Calculations on Ge₄SSe₃ (No. 6) with rev-vdW-DF2 yield a conventional cell volume (8 atoms) of 182.6 Å³ and a volume per atom of 22.83 Å³.

Calculations on wurtzstannite copper zinc tin sulphide with PET-OMat-S+D3(BJ) (machine-learned potential) yield a unit cell volume of 312.4 Å³ and a number of atoms in the cell of 16.